DFT results

With r2SCAN meta-GGA, we obtain for LaY3Pd4 in Pm a partial DOS of La 5d states at E_F per eV and La atom of 0.96, a partial DOS of La 4f states at E_F per eV and La atom of 0.093, a partial DOS of Y 4d states at E_F per eV and Y atom of 0.84 and a partial DOS of Pd 4d states at E_F per eV and Pd atom of 0.10.
With r2SCAN meta-GGA, we obtain for ScGaAl in Immm a partial DOS of Sc 3d states at E_F per eV and Sc atom of 0.64, a partial DOS of Ga 4s states at E_F per eV and Ga atom of 0.024, a partial DOS of Ga 4p states at E_F per eV and Ga atom of 0.15 and a partial DOS of Al 3p states at E_F per eV and Al atom of 0.19.
With r2SCAN meta-GGA, we obtain for V5S6 in P-31c a partial DOS of V 3d states at E_F per eV and V atom of 0.37 and a partial DOS of S 3p states at E_F per eV and S atom of 0.058.
Calculations on Y3NiSi3 in C2/m with r2SCAN meta-GGA yield a partial DOS of Y 4d states at E_F per eV and Y atom of 0.80, a partial DOS of Ni 3d states at E_F per eV and Ni atom of 0.55 and a partial DOS of Si 3p states at E_F per eV and Si atom of 0.27.
Calculations on Y3PdCd3Ge2 in P-62m with r2SCAN meta-GGA yield a partial DOS of Y 4d states at E_F per eV and Y atom of 0.49, a partial DOS of Pd 4d states at E_F per eV and Pd atom of 0.063, a partial DOS of Cd 4d states at E_F per eV and Cd atom of 0.010, a partial DOS of Ge 4s states at E_F per eV and Ge atom of 0.004 and a partial DOS of Ge 4p states at E_F per eV and Ge atom of 0.15.
Calculations on Zr2Nb2Pd in I4/mmm with r2SCAN meta-GGA yield a partial DOS of Zr 4d states at E_F per eV and Zr atom of 0.83, a partial DOS of Nb 4d states at E_F per eV and Nb atom of 0.91 and a partial DOS of Pd 4d states at E_F per eV and Pd atom of 0.16.
With r2SCAN meta-GGA, we obtain for Nb8W in I4/mmm a partial DOS of Nb 4d states at E_F per eV and Nb atom of 1.09 and a partial DOS of W 5d states at E_F per eV and W atom of 0.82.
Calculations on TiTaAuC in R3m with r2SCAN meta-GGA yield a partial DOS of Ti 3d states at E_F per eV and Ti atom of 0.48, a partial DOS of Ta 5d states at E_F per eV and Ta atom of 0.23, a partial DOS of Au 5d states at E_F per eV and Au atom of 0.072 and a partial DOS of C 2p states at E_F per eV and C atom of 0.033.
Calculations on ScNi2As2 in P4/nmm with r2SCAN meta-GGA yield a partial DOS of Sc 3d states at E_F per eV and Sc atom of 0.59, a partial DOS of Ni 3d states at E_F per eV and Ni atom of 0.67, a partial DOS of As 4s states at E_F per eV and As atom of 0.058 and a partial DOS of As 4p states at E_F per eV and As atom of 0.33.
With r2SCAN+U, we obtain for CrRhAsO6 in P-31c a partial DOS of Cr 3d states at E_F per eV and Cr atom of 0.67, a partial DOS of Rh 4d states at E_F per eV and Rh atom of 0.99, a partial DOS of As 4s states at E_F per eV and As atom of 0.010, a partial DOS of As 4p states at E_F per eV and As atom of 0.020 and a partial DOS of O 2p states at E_F per eV and O atom of 0.29.
With r2SCAN meta-GGA, we obtain for ScNiAlN in P4/nmm a partial DOS of Sc 3d states at E_F per eV and Sc atom of 0.37, a partial DOS of Ni 3d states at E_F per eV and Ni atom of 0.56, a partial DOS of Al 3p states at E_F per eV and Al atom of 0.20 and a partial DOS of N 2p states at E_F per eV and N atom of 0.053.
With r2SCAN meta-GGA, we obtain for Sc8GeAs3Te4 in R-3m a partial DOS of Te 5p states at E_F per eV and Te atom of 0.071.
Calculations on Ca6MgNi2 in Immm with r2SCAN meta-GGA yield a partial DOS of Ca 3d states at E_F per eV and Ca atom of 0.57 and a partial DOS of Ni 3d states at E_F per eV and Ni atom of 0.37.
With r2SCAN meta-GGA, we obtain for V2MoMn3 in P4/mmm a partial DOS of V 3d states at E_F per eV and V atom of 0.63, a partial DOS of Mo 4d states at E_F per eV and Mo atom of 1.28 and a partial DOS of Mn 3d states at E_F per eV and Mn atom of 0.50.
With r2SCAN meta-GGA, we obtain for V4GaSnC2 in P-6m2 a partial DOS of V 3d states at E_F per eV and V atom of 1.01, a partial DOS of Ga 4s states at E_F per eV and Ga atom of 0.021, a partial DOS of Ga 4p states at E_F per eV and Ga atom of 0.13, a partial DOS of Sn 5s states at E_F per eV and Sn atom of 0.066, a partial DOS of Sn 5p states at E_F per eV and Sn atom of 0.17 and a partial DOS of C 2p states at E_F per eV and C atom of 0.067.
With r2SCAN meta-GGA, we obtain for Ba2Ir2Sn2N in C2/m a partial DOS of Ba 5d states at E_F per eV and Ba atom of 0.46, a partial DOS of Ir 5d states at E_F per eV and Ir atom of 0.59, a partial DOS of Sn 5s states at E_F per eV and Sn atom of 0.029, a partial DOS of Sn 5p states at E_F per eV and Sn atom of 0.48 and a partial DOS of N 2p states at E_F per eV and N atom of 0.32.
Calculations on Sc4Pd2Cu3 in C2/m with r2SCAN meta-GGA yield a partial DOS of Sc 3d states at E_F per eV and Sc atom of 0.70, a partial DOS of Pd 4d states at E_F per eV and Pd atom of 0.16 and a partial DOS of Cu 3d states at E_F per eV and Cu atom of 0.083.
With r2SCAN meta-GGA, we obtain for Ba3Zn2In3 in C2/m a partial DOS of Ba 5d states at E_F per eV and Ba atom of 0.56, a partial DOS of Zn 3d states at E_F per eV and Zn atom of 0.007, a partial DOS of In 5s states at E_F per eV and In atom of 0.032 and a partial DOS of In 5p states at E_F per eV and In atom of 0.58.
Calculations on TiNiZn in Cmcm with r2SCAN meta-GGA yield a partial DOS of Ti 3d states at E_F per eV and Ti atom of 0.88, a partial DOS of Ni 3d states at E_F per eV and Ni atom of 0.25 and a partial DOS of Zn 3d states at E_F per eV and Zn atom of 0.013.
Calculations on Cs3Sn4Br12 in Im-3m with r2SCAN+rVV10 yield a partial DOS of Sn 5s states at E_F per eV and Sn atom of 0.20, a partial DOS of Sn 5p states at E_F per eV and Sn atom of 0.084 and a partial DOS of Br 4p states at E_F per eV and Br atom of 0.095.
Calculations on Sr2Au4InAl3 in P-4m2 with r2SCAN meta-GGA yield a partial DOS of Sr 4d states at E_F per eV and Sr atom of 0.55, a partial DOS of Au 5d states at E_F per eV and Au atom of 0.089, a partial DOS of In 5s states at E_F per eV and In atom of 0.040, a partial DOS of In 5p states at E_F per eV and In atom of 0.50 and a partial DOS of Al 3p states at E_F per eV and Al atom of 0.55.
With r2SCAN meta-GGA, we obtain for CsCl-type LaMg a partial DOS of La 5d states at E_F per eV and La atom of 1.67 and a partial DOS of La 4f states at E_F per eV and La atom of 0.12.
With r2SCAN meta-GGA, we obtain for HfTa3Ga2 in Fmm2 a partial DOS of Hf 5d states at E_F per eV and Hf atom of 0.60, a partial DOS of Ta 5d states at E_F per eV and Ta atom of 0.66, a partial DOS of Ga 4s states at E_F per eV and Ga atom of 0.006 and a partial DOS of Ga 4p states at E_F per eV and Ga atom of 0.083.
Calculations on CuAuSb2 in Amm2 with r2SCAN meta-GGA yield a partial DOS of Cu 3d states at E_F per eV and Cu atom of 0.10, a partial DOS of Au 5d states at E_F per eV and Au atom of 0.089, a partial DOS of Sb 5s states at E_F per eV and Sb atom of 0.036 and a partial DOS of Sb 5p states at E_F per eV and Sb atom of 0.39.